Crystal, Symmetry, Theory, B0 [GPa]
Mo2FeB2, P4/mbm, r2SCAN, 288
CrRh6Ir, P4/mmm, r2SCAN, 268
Hf2SnSTe3Se2, P1, r2SCAN+D3(BJ), 21
ordered Sr0.5Ca0.5Pd2Ge, No. 187, r2SCAN, 68